Computed values

Q: What does HISS give for Sn$_2$AuSb (11$\bar{2}$0) in R$\bar{3}$m (4.2 Å film)?
A: The calculated energy gap is 0.0 eV.

Task: estimate the mTASK result for Pb$_2$SrTeSe$_2$ in Imm2.
Answer: calculated energy gap 2.0 eV